Computed values

We ran r2SCAN+U on the (001) surface of triclinic Sc₂V₂O₇ in P1̄ (O-terminated, with ScO beneath, from the bulk band edges) and found that its surface ionization energy is 4.82 eV.
When orthorhombic Ba₃In₄Sn₄ in Immm is calculated with r²SCAN, the electrons per atom (filled shells, Sn 5s) is 1.5, the band centre from the Fermi level (filled shells, Sn 5s) is -7.11 eV, the electrons per atom (filled shells, Sn 5p) is 3.1 and the band centre from the Fermi level (filled shells, Sn 5p) is -2.32 eV.
When rhombohedral K₃Ce₃HfSe₈ in R3̄m is calculated with r2SCAN+rVV10, the energy above hull is 25 meV/atom, the cohesive energy is 4.85 eV/atom, the density is 4.68 g/cm³ and the formation energy with spin-orbit coupling is -1.904 eV/atom.
When cubic MgNiRhGe in F4̄3m is calculated with r²SCAN, the colour CIELAB (L*) is 72, the colour CIELAB (a*) is -1, the colour CIELAB (b*) is 4 and the colour CIELAB (C*) is 4.
When rhombohedral Ga₇P₄As₃ in R3m is calculated with evGW0@PBEsol, the theoretical band gap is 1.78 eV.
We ran r²SCAN on orthorhombic lithium zinc vanadate in Imma and found that its energy above hull is 20 meV/atom, its cohesive energy is 5.03 eV/atom and its density is 4.42 g/cm³. Measurements on LiZnVO4 (spinel, Fd-3m) find a density of 4.34 g/cm³ (high-pressure spinel form, X-ray density).
We ran r²SCAN on orthorhombic Gd₃Mg₂Au₃In in Amm2 and found that its mean Bader charge (Gd) is 1.52 e, its mean Bader charge (Mg) is 1.43 e, its mean Bader charge (Au) is -2.37 e and its mean Bader charge (In) is -0.31 e.
When monoclinic LiMo₂SbO₈ in C2/c is calculated with r²SCAN, the mean Bader basin volume (Li) is 3.1 Å³, the mean Bader basin volume (Mo) is 9.0 Å³, the mean Bader basin volume (Sb) is 18.3 Å³ and the mean Bader basin volume (O) is 13.4 Å³.
We ran r²SCAN on triclinic AgPdF₆ in P1̄ and found that its magnetic moment is 0.12 μB/atom.
When orthorhombic PbCu₃TeO₇ in Pnma is calculated with r²SCAN, the electron mass (along b) is 0.86 m_e, the electron mass (along c) is 5.0 m_e and the electron mass (along a) is 21 m_e.
When hcp Al in P63/mmc is calculated with r²SCAN, the reflectance (450 nm) is 94 %, the reflectance (550 nm) is 94 %, the reflectance (633 nm) is 93 % and the reflectance (650 nm) is 93 %.
We ran r2SCAN+U on CoP4O12 in P-1 and found that its theoretical band gap is 1.65 eV.
When AlB2-type hafnium diboride is calculated with r²SCAN (remark: without LO-TO splitting), the highest zone-center phonon is 814 cm-1.
When monoclinic TiCu₂Al in P2/m is calculated with SevenNet-l3i5 (machine-learned potential), the lowest optical phonon at the zone centre (negative if imaginary) is 60.84 cm⁻¹.
When rhombohedral MgCdS₂ in R3m (+0.75% biaxial strain in the (0001) plane) is calculated with PBEsol, the volume is 23.8 Å³/atom.
We ran r²SCAN on orthorhombic SrPdCu₂Si in Imm2 and found that its width of hyperbolic range is 0.00 eV and its mean interband ε2 from 800 to 2500 nm is 25.
When tetragonal TiSnO₄ in I4̄m2 (+1.5% biaxial strain in the (001) plane) is calculated with rigid-ion Morse (force field), the volume is 12.5 Å³/atom.
We ran r²SCAN on orthorhombic potassium plumbate in Cmc2₁ and found that its mean phonon frequency (K) is 130 cm-1, its mean phonon frequency (Pb) is 125 cm-1 and its mean phonon frequency (O) is 337 cm-1.
We ran r²SCAN on Ca3Pd3Au in Cmcm and found that its permittivity at 633 nm (ε1) is -3.8 and its permittivity at 633 nm (ε2) is 12.
We ran r2SCAN shifted to the HSE06 gap on orthorhombic NaLa(CO₃)₂ in Pmc2₁ and found that its refractive index at 589 nm (along a) is 1.73, its refractive index at 589 nm (along b) is 1.71 and its refractive index at 589 nm (along c) is 1.60.
We ran r2SCAN+rVV10 on orthorhombic LaTiSb₃ in Pbcm and found that its field gradient Vzz (La) is -3.88 ×10²¹ V/m², its field gradient's asymmetry (La) is 0.62, its quadrupole coupling size (La) is 19.3 MHz, its highest NQR line (La) is 3.98 MHz, its field gradient Vzz (Ti) is -3.29 ×10²¹ V/m² and its field gradient's asymmetry (Ti) is 0.14.
When cubic SrGaO₃ in Pm3̄m is calculated with r²SCAN, the magnetic moment is 0.20 μB/atom.
When tetragonal CaIn₂Ga₂ in I4/mmm is calculated with r²SCAN, the quadrupole coupling size (In) is 156 MHz, the highest NQR line (In) is 26.0 MHz, the field gradient Vzz (Ga) is -2.93 ×10²¹ V/m², the field gradient's asymmetry (Ga) is 0.00, the quadrupole coupling size (Ga) is 12.1 MHz and the highest NQR line (Ga) is 6.05 MHz.
When tetragonal NiRu₂Pt₂ in I4/mmm is calculated with r²SCAN, the absorption of a small sphere in water (400 to 700 nm) is 7.3 μm²/μm³ and the absorption of a small sphere in water (700 to 1350 nm) is 2.1 μm²/μm³.
When monoclinic Hg₃(SeO₄)(TeO₃)₂ in P2₁ is calculated with r2SCAN+rVV10 shifted to the HSE06 gap, the refractive index at long wavelengths is 2.11, the electronic permittivity is 4.47, the refractive index at 589 nm is 2.19, the birefringence at long wavelengths is 0.122, the birefringence at 589 nm is 0.134 and the Abbe number is 19.
We ran r2SCAN with HSE06 band edges on a vacancy on the Cd sublattice in tetragonal Ag₂CdO₄ in I4₁/a (in equilibrium with the phases into which the crystal would decompose) (remark: further charges may be stable) and found that its formation energy with Fermi level in mid gap is 4.76 eV.
We ran r²SCAN on orthorhombic Y₆Rh₂Au in Immm and found that its electrons per atom (filled shells, Y 4d) is 2.0, its band centre from the Fermi level (filled shells, Y 4d) is -1.66 eV, its electrons per atom (filled shells, Rh 4d) is 8.5, its band centre from the Fermi level (filled shells, Rh 4d) is -2.66 eV, its electrons per atom (filled shells, Au 5d) is 9.5 and its band centre from the Fermi level (filled shells, Au 5d) is -4.74 eV.
We ran r²SCAN on tetragonal Ni₂Rh₉Ir in P4/mmm and found that its mean Bader basin volume (Ni) is 10.4 Å³, its mean Bader basin volume (Rh) is 13.8 Å³ and its mean Bader basin volume (Ir) is 15.0 Å³.
When monoclinic GaAl₅P₅As in Cm is calculated with r²SCAN, the hole mass (harmonic mean over directions) is 0.363 m_e.
We ran r²SCAN on orthorhombic La₆AgAu₅ in Immm and found that its plasma frequency is 4.50 eV, its rms Fermi velocity is 5.42 ×10⁵ m/s, its resistivity times mean free path is 14.3 ×10⁻¹⁶ Ω m², its lowest plasma frequency is 4.37 eV, its highest plasma frequency is 4.74 eV and its resistivity times mean free path along best axis is 12.9 ×10⁻¹⁶ Ω m².
When the H interstitial in monoclinic magnesium tetraphosphide in P2₁/c (in the growth that favours it most) is calculated with r2SCAN with HSE06 band edges (remark: further charges may be stable), the formation energy with Fermi level at valence band top (charge +1) is 0.69 eV and the formation energy with Fermi level at valence band top (charge -1) is 2.96 eV.
When PrP5 in P21/m (at 600 K) is calculated with r²SCAN, the median speed (heat carriers along the best direction) is 2.1 km/s and the median lifetime (heat carriers along the best direction) is 7.0 ps.